DFT results

tetragonal Al2InS8Sr2V (P-42m, #111) by DFT-r2SCAN -> c44 14.39 GPa, max. atomic spin moment ms 1.805 Bohr magnetons, Voigt-Reuss-Hill Poisson ratio ν_VRH 0.277, longitudinal sound velocity vl (polycrystalline) 4.511 km s⁻¹, S-wave velocity of the polycrystalline material 2.506 km s⁻¹, Debye temperature derived from elastic moduli 284.7 K
monoclinic InY5 (Cm, #8) by DFT-r2SCAN -> number of interstitial electrons per formula unit 0.26
orthorhombic Si6TaV2 (C222, #21), substitutional tungsten on the tantalum site, 1 out of 4 by DFT-HSE06 -> ΔE_sub 0.40 eV
triclinic Cu2MnO6Ti (P-1, #2) by r²SCAN+U -> cell volume per atom 10.1 Å³/atom
monoclinic C5FeSe5 (C2/c, #15), (100) in-plane biaxial strain of +2% by DFT-r2SCAN -> conduction-band effective mass 2.70 m₀
monoclinic Ag5Sr4Zn2 (P2/m, #10) by DFT-r2SCAN -> Sr-4d N(EF) per eV per Sr atom 0.59, Ag-4d N(EF) per eV per Ag atom 0.026, Zn-3d N(EF) per eV per Zn atom 0.006
Li2H4O2BrI (Pmm2), -1% uniaxial strain along [001] by evGW@r²SCAN -> calculated bandgap energy 7.27 eV
tetragonal PtRu4Zr5 (P4/mmm, #123) by DFT-r2SCAN -> density of states at the Fermi level with spin-orbit coupling 0.61 per eV per atom, E_coh with spin-orbit coupling 6.50 eV/atom
Cu2HgTiS4 (I-42m) by PET-MAD-S 1.6 (machine-learned potential) -> cell volume per atom 20.2 Å³/atom
monoclinic NbP2 (C2/m, #12) by DFT-r2SCAN -> G 111 GPa, Young's modulus E 271 GPa
tetragonal BiHf2Pt9 (P4/mmm, #123) by DFT-r2SCAN -> electronic DOS at the Fermi energy 0.29 per eV per atom
Nb2VFe3 (P63/mmc) by DFT-r2SCAN -> L* (CIELAB colour) 82, a* (CIELAB colour) -1, b* (CIELAB color) 5, colour coordinate C* (CIELAB) 5
MgRuSn (P4/nmm) by DFT-r2SCAN -> G 34.5 GPa, Young's modulus E 90.6 GPa, negative ratio of transverse to axial strain 0.31, mass density 6.80 g/cm³, bulk modulus of elasticity 80.9 GPa, A^U 1.6
GeMnP2 chalcopyrite by HSEsol -> lattice parameter along the a axis 5.591 Å, cell parameter along the c axis 10.521 Å
Mg4NiGa3 (Pmm2) by DFT-r2SCAN -> closest Ni–Ga contact distance 2.41 Å, closest Ga–Ga contact distance 2.58 Å, closest Mg–Ni contact distance 2.66 Å, closest Mg–Ga contact distance 2.74 Å
tetragonal Ag2MgSiTe4 (I-42m, #121) by r²SCAN+rVV10 -> energy above the hull (EAH) 30 meV atom⁻¹, cohesive energy per atom 3.17 eV/atom, mass density 5.25 g/cm³, ΔHf (incl. SOC) -0.286 eV/atom